Computed values

- Al5NiSc (P4/mmm, tetragonal): PBEsol+DMFT Sommerfeld coefficient γ 5.803 mJ/(mol K²)